Simulation summary

| crystal | symmetry | method | result |
|---|---|---|---|
| Al1 Ga3 In1 Sb5 | No. 8 | hybrid DFT (HSE06) | cell volume 603.3 Å³; number of formula units Z 2; volume per atom 30.17 Å³ |
| Ga1 In1 S1 Se1 | No. 186 | MACE-MPA-0+D3(BJ) (machine-learned potential) | cell volume V 208.7 Å³; number of formula units Z 2 |
| SnO2 (tin(IV) oxide) | No. 180 | AM05 | unit cell volume (9 atoms) 204.8 Å³ |
| Ge2 Si1 Ti3 Zr3 | No. 189 | PET-OMat-S (machine-learned potential) | conventional cell volume 162.5 Å³; number of formula units Z 1 |
| Mo3 Ta4 | No. 107 | EAM (force field) | unit cell volume 236.1 Å³; number of formula units Z 2 |
| Ge1 N1 | No. 58 | WC | cell volume (Z = 4) 118.8 Å³ |
| fcc elemental chromium | - | CHGNet 0.3.0 (machine-learned potential) | conventional cell volume (4 atoms) 47.99 Å³; volume per atom 12.00 Å³ |
| ordered Ga0.5Al0.5Sb | No. 156 | DFT (PBE) | cell volume V (4 atoms) 120.5 Å³; volume per atom 30.14 Å³ |
| Hf1 In4 Ir5 | No. 123 | DFT (PBEsol) | conventional cell volume (Z = 1) 166.7 Å³ |
| Au5 Zn3 | No. 123 | DFT (PBEsol) | volume of the conventional unit cell (Z = 1) 126.0 Å³ |
| Co1 La1 Sn4 | No. 63 | DFT (PBEsol) | cell volume V 548.0 Å³; number of atoms in the cell 24 |
| HgBe3Br6 | R-3 | r²SCAN+rVV10 | cell volume (hexagonal axes, Z = 6) 1694 Å³; volume per atom 28.23 Å³ |
| Ag6InF12 | R-3 | DFT (r2SCAN) | unit cell volume (hexagonal axes, 57 atoms) 846.4 Å³ |
| Bi4 Ni4 Ti3 | No. 121 | DFT (r2SCAN) | unit cell volume 431.5 Å³; number of atoms in the cell 22; volume per atom 19.61 Å³ |
| Pt2CuAl4 | I4/mmm | OFR2 | unit-cell volume (Z = 2) 207.1 Å³ |
| Al1 S1 Sb1 Si1 | No. 156 | HSE06+D3(BJ) | unit cell volume (Z = 1) 96.16 Å³ |